DFT results

According to r2SCAN + spin-orbit coupling, Ba3(BO3)P (P63/mmc) has an intrinsic carrier density at 900 K of 6.4e+15 per cm³.
At the r2SCAN + spin-orbit coupling level, BaCuN (C2/c, monoclinic) (remark: The undoped crystal's own electrons and holes change the coefficient by 10 μV/K or more up to 10²⁰ per cm³ at 300 K, up to 10²⁰ at 600 K and up to 10²¹ at 900 K, and the second set's often at heavier doping and lower temperature too. Those values, of which some even have their sign reversed, hang on the gap, and on giving electrons and holes the same relaxation time. r2SCAN can close a real gap. HSE06 gives these bands a gap of 0.55 eV) shows an intrinsic carrier density at 300 K of 1.6e+19 per cm³, an intrinsic carrier density at 600 K of 4.7e+19 per cm³ and an intrinsic carrier density at 900 K of 9.2e+19 per cm³.